AlNbO4 (Pbcn) by r2SCAN → lattice vibrational entropy at 50 K 2.4 J/(mol K), lattice vibrational entropy at 100 K 13.2 J/(mol K), lattice vibrational entropy at 200 K 48.0 J/(mol K), lattice vibrational entropy at 298 K 84.6 J/(mol K), lattice vibrational entropy at 600 K 169.8 J/(mol K), lattice vibrational entropy at 1000 K 241.8 J/(mol K)
orthorhombic La4PtTe3 (Cmmm, #65) by r²SCAN+rVV10 → convex hull distance ΔE_hull 29 meV per atom, cohesive energy 5.48 eV per atom, density of states at the Fermi level 0.65 per eV per atom, unrenormalized Sommerfeld coefficient γ0 12.32 mJ/(mol K²), mass density 7.23 g/cc, spin-orbit-corrected formation energy per atom -1.653 eV per atom
Sc2Zr5In (Amm2) by r2SCAN → convex hull distance ΔE_hull 92 meV per atom, cohesive energy 4.95 eV per atom, density of states at the Fermi level 1.15 per eV per atom, unrenormalized Sommerfeld coefficient γ0 21.68 mJ/(mol K²), mass density 5.90 g/cc
hexagonal Ti6FeSn2 (P-62m, #189) by r2SCAN → convex hull distance ΔE_hull 52 meV per atom, cohesive energy 4.64 eV per atom, density of states at the Fermi level 0.60 per eV per atom, unrenormalized Sommerfeld coefficient γ0 12.78 mJ/(mol K²), mass density 6.11 g/cc, spin-orbit-corrected formation energy per atom -0.280 eV per atom
YTiIr2Ga (I-4m2) by r2SCAN → convex hull distance ΔE_hull 58 meV per atom, cohesive energy 6.07 eV per atom, density of states at the Fermi level 0.61 per eV per atom, unrenormalized Sommerfeld coefficient γ0 7.25 mJ/(mol K²), mass density 10.7 g/cc, spin-orbit-corrected formation energy per atom -0.885 eV per atom
trigonal NiCrTeO6 (P-31c, #163) by r²SCAN+U → convex hull distance ΔE_hull 78 meV per atom, density of states at the Fermi level 0.04 per eV per atom, unrenormalized Sommerfeld coefficient γ0 0.81 mJ/(mol K²), mass density 5.82 g/cc, spin-orbit-corrected formation energy per atom -1.439 eV per atom
orthorhombic ScSi2 (Cmcm, #63) by r2SCAN → convex hull distance ΔE_hull 73 meV per atom, cohesive energy 4.96 eV per atom, density of states at the Fermi level 0.35 per eV per atom, unrenormalized Sommerfeld coefficient γ0 2.46 mJ/(mol K²), mass density 3.32 g/cc
trigonal Sr3Fe2NbO9 (P-3m1, #164) by r²SCAN+U → convex hull distance ΔE_hull 13 meV per atom, density of states at the Fermi level 0.08 per eV per atom, unrenormalized Sommerfeld coefficient γ0 3.0 mJ/(mol K²), mass density 5.55 g/cc
monoclinic Na3Cr2PaSe6 (C2/m, #12) by r2SCAN → convex hull distance ΔE_hull 28 meV per atom, cohesive energy 3.91 eV per atom, density of states at the Fermi level 0.26 per eV per atom, unrenormalized Sommerfeld coefficient γ0 7.4 mJ/(mol K²), mass density 5.29 g/cc, spin-orbit-corrected formation energy per atom -1.269 eV per atom
CuAl2 with Zn substituted for 6 of the 16 Al atoms by r2SCAN (remark: it fails the test of stability) → volumetric change from elements to compound 1.11 %, formation energy -0.0841 eV/atom, formation energy relative to competing phases 0.076 eV/atom
rhombohedral La4S3 (R-3m, #166) by r²SCAN+rVV10 → convex hull distance ΔE_hull 68 meV per atom, cohesive energy 5.78 eV per atom, density of states at the Fermi level 0.46 per eV per atom, unrenormalized Sommerfeld coefficient γ0 7.56 mJ/(mol K²), mass density 5.43 g/cc
PrAuPb (P63/mmc) by r2SCAN (remark: 4f levels left out) → convex hull distance ΔE_hull 133 meV per atom, density of states at the Fermi level 0.30 per eV per atom, unrenormalized Sommerfeld coefficient γ0 2.13 mJ/(mol K²), mass density 11.23 g/cc, spin-orbit-corrected formation energy per atom -0.706 eV per atom